First-principles data

Crystal; Symmetry; System; Theory; Result
Ag₂SrTe₂; P3̄m1, #164; -; r2SCAN+rVV10; atomic volume 28.8 Å³ per atom
ordered AlTe₀.₅Se₀.₅; P6̄m2, #187; -; HSE06+D3; lowest ω_opt(Γ) (< 0 if imaginary) 13.84 cm^-1
Pd₂Pt₃V; P2₁/m, #11; -; DFT-r2SCAN; "stiffness matrix element C11 354 GPa; stiffness matrix element C12 193 GPa; stiffness matrix element C13 135 GPa; stiffness matrix element C22 308 GPa; stiffness matrix element C23 184 GPa; stiffness matrix element C33 363 GPa"
RhSnTe; P2₁/c, #14; (100) facet; r2SCAN+rVV10; surface energy σ 0.91 J m⁻²